Calculations on GaAl5P5As (Cm) (-2% biaxial strain in the (001) plane) with SCAN+rVV10 yield a volume of 20.1 Å³ per atom.

Calculations on the (10-10) face of Hf2Ni4ZnIn intermetallic (P-3m1) (film thickness 7.2 Å) with optPBE-vdW yield a theoretical band gap of 0.00 eV.

With r2SCAN + SOC, we obtain for holes in In2S5 (Cc) a highest power factor over relaxation time (300 K) of 11 ×10¹⁰ W/(m K² s), a highest power factor over relaxation time (600 K) of 19 ×10¹⁰ W/(m K² s) and a highest power factor over relaxation time (900 K) of 22 ×10¹⁰ W/(m K² s).

Calculations on Ru2Rh intermetallic (Cmcm) with r2SCAN meta-GGA yield an elastic constant (C44) of 136 GPa, an elastic constant (C55) of 133 GPa and an elastic constant (C66) of 172 GPa.